First-principles data

We ran r2SCAN+rVV10 with HSE06 band edges on cubic InAs(110) on a rock-salt TbN(100) substrate (remark: 4f levels left out) and found that its ΔE$_v$ (InAs relative to TbN) is 0.09 eV and its ΔE$_c$ (InAs relative to TbN) is -0.35 eV.